crystal; symmetry; case; functional; remark; result
TaHfMoRh; P4mm; -; PET-OMat-S (machine-learned potential); -; lowest Γ-point phonon frequency excluding acoustic modes (imaginary reported as negative) 82.29 1/cm
trigonal strontium lanthanum platinum antimonide SrLaPt2Sb2; P-3m1, No. 164; -; HSE12s; -; lowest Γ-point phonon frequency excluding acoustic modes (imaginary reported as negative) 27.50 1/cm
monoclinic Cd2Sn2As2BiSb; C2, No. 5; +1.2% [100] uniaxial strain; SevenNet-l3i5+D3(BJ) (machine-learned potential); -; lowest Γ-point phonon frequency excluding acoustic modes (imaginary reported as negative) 30.40 1/cm
cubic Cd4LaY intermetallic; F-43m, No. 216; -; HSEsol; -; lowest Γ-point phonon frequency excluding acoustic modes (imaginary reported as negative) 65.53 1/cm
orthorhombic AgC4N3; Ima2, No. 46; -; HSE06+D3; -; lowest Γ-point phonon frequency excluding acoustic modes (imaginary reported as negative) 37.46 1/cm
rhombohedral hafnium tantalum nitride Hf3TaN3; R3m, No. 160; -; SevenNet-0 (machine-learned potential); -; lowest Γ-point phonon frequency excluding acoustic modes (imaginary reported as negative) 52.82 1/cm
monoclinic InSbSeTe2; C2/m, No. 12; same cell size and shape as BiSbSeTe2; rVV10; -; lowest Γ-point phonon frequency excluding acoustic modes (imaginary reported as negative) 34.41 1/cm
Ag5CoAl4; P4/mmm; -; PET-OMat-S (machine-learned potential); -; lowest Γ-point phonon frequency excluding acoustic modes (imaginary reported as negative) 39.56 1/cm
tetragonal CoNiAg4 intermetallic; P4/mmm, No. 123; same cell size and shape as CoNiCu4; DFT (PBEsol); -; lowest Γ-point phonon frequency excluding acoustic modes (imaginary reported as negative) 109.8 1/cm
trigonal aluminum scandium indium nitride AlSc2In3N6; P3m1, No. 156; -; PET-OMat-S (machine-learned potential); -; "lowest Γ-point phonon frequency excluding acoustic modes (imaginary reported as negative) 67.14 1/cm; lattice thermal conductivity (κxx + κyy + κzz)/3 at room temperature 3.898 W/m·K; in-plane (⊥ c) lattice thermal conductivity at room temperature 3.904 W/m·K; c-axis lattice thermal conductivity at room temperature 3.887 W/m·K; orientation-averaged phonon thermal conductivity at room temperature for isotopically pure material 3.899 W/m·K"
CsRbCd2P2; P4mm; -1.6% biaxial strain in the (001) plane; PET-MAD-S 1.6+D3(BJ) (machine-learned potential); -; lowest Γ-point phonon frequency excluding acoustic modes (imaginary reported as negative) 66.80 1/cm
tetragonal palladium silver sulfide Pd5AgS; P4/mmm, No. 123; -; HSE06 hybrid DFT; -; lowest Γ-point phonon frequency excluding acoustic modes (imaginary reported as negative) 66.26 1/cm
tetragonal lanthanum iridium gallium silicide La2Ir4GaSi3; P-4m2, No. 115; -; DFT (PBEsol); -; lowest Γ-point phonon frequency excluding acoustic modes (imaginary reported as negative) 68.26 1/cm
orthorhombic V2Pt intermetallic; Fmmm, No. 69; same cell size and shape as V2Ni; r2SCAN meta-GGA; -; lowest Γ-point phonon frequency excluding acoustic modes (imaginary reported as negative) 107.7 1/cm
TaMo8; I4/mmm; -; MACE-MPA-0 (machine-learned potential); -; lowest Γ-point phonon frequency excluding acoustic modes (imaginary reported as negative) 125.8 1/cm
rhombohedral Zr2VMo2 intermetallic; R-3m, No. 166; same cell size and shape as Ti2VMo2; r2SCAN meta-GGA; -; lowest Γ-point phonon frequency excluding acoustic modes (imaginary reported as negative) 170.1 1/cm
tetragonal NaCdAsO4; I-4, No. 82; -; r²SCAN+D4; -; "lowest Γ-point phonon frequency excluding acoustic modes (imaginary reported as negative) 95.75 1/cm; direction-averaged optical dielectric constant 2.761; n_avg (long-wavelength limit, mean over directions) 1.662; linear birefringence (e-ray index minus o-ray index) 0.074"
orthorhombic Sc3P2Se; Immm, No. 71; -; MACE-MPA-0 (machine-learned potential); -; lowest Γ-point phonon frequency excluding acoustic modes (imaginary reported as negative) 108.2 1/cm
TaPt; Cmcm; +1.5% biaxial strain in the (010) plane; PET-OMAD-S (machine-learned potential); -; lowest Γ-point phonon frequency excluding acoustic modes (imaginary reported as negative) 78.44 1/cm
alpha-N; Pa-3; -; HSE06+D3; doubtful: the result may have an error that comes from the set-up or the analysis; lowest Γ-point phonon frequency excluding acoustic modes (imaginary reported as negative) -31.98 1/cm
CuScGeS4; I-4; -; r2SCAN meta-GGA; -; "lowest Γ-point phonon frequency excluding acoustic modes (imaginary reported as negative) 78.75 1/cm; direction-averaged optical dielectric constant 6.547; n_avg (long-wavelength limit, mean over directions) 2.559"
tetragonal In2Al2P3As; P-4m2, No. 115; -; DFT (PBEsol); -; lowest Γ-point phonon frequency excluding acoustic modes (imaginary reported as negative) 49.32 1/cm
hexagonal ScHBr2; P63/mmc, No. 194; -; rVV10; -; lowest Γ-point phonon frequency excluding acoustic modes (imaginary reported as negative) 19.56 1/cm
trigonal cesium sodium molybdenum chloride CsNaMoCl6; P312, No. 149; (0001)-plane biaxial strain: +2.4%; DFT (PBEsol); -; lowest Γ-point phonon frequency excluding acoustic modes (imaginary reported as negative) 15.81 1/cm
tetragonal yttrium iron zinc carbide Y2FeZnC; P4/mmm, No. 123; +2.4% [110] uniaxial strain; HSE12s; -; lowest Γ-point phonon frequency excluding acoustic modes (imaginary reported as negative) 69.00 1/cm
trigonal HfSnSe2Te2; P-3m1, No. 164; -1.2% [0001] uniaxial strain; HSE06+D3(BJ); -; lowest Γ-point phonon frequency excluding acoustic modes (imaginary reported as negative) 31.60 1/cm
In5Sn; C2; -; DFT (PBEsol); -; lowest Γ-point phonon frequency excluding acoustic modes (imaginary reported as negative) 29.84 1/cm
monoclinic IBr; P21/c, No. 14; same cell size and shape as ICl; r²SCAN+D3(BJ); -; lowest Γ-point phonon frequency excluding acoustic modes (imaginary reported as negative) 16.55 1/cm
monoclinic Sr2N2Cl; C2/c, No. 15; (001)-plane biaxial strain: -2%; DFT (PBEsol); -; lowest Γ-point phonon frequency excluding acoustic modes (imaginary reported as negative) 83.06 1/cm
monoclinic Ag2ZnSiO4; Pc, No. 7; +1% [001] uniaxial strain; PET-MAD-S 1.6 (machine-learned potential); -; lowest Γ-point phonon frequency excluding acoustic modes (imaginary reported as negative) 39.99 1/cm
tetragonal TaNi intermetallic; P4/nmm, No. 129; (001)-plane biaxial strain: -0.75%; DFT (PBEsol); -; lowest Γ-point phonon frequency excluding acoustic modes (imaginary reported as negative) 141.4 1/cm
rhombohedral barium lutetium oxide Ba3Lu4O9; R32, No. 155; -; DFT (PBEsol); -; "lowest Γ-point phonon frequency excluding acoustic modes (imaginary reported as negative) 17.64 1/cm; direction-averaged optical dielectric constant 4.420; n_avg (long-wavelength limit, mean over directions) 2.102; linear birefringence (e-ray index minus o-ray index) 0.048"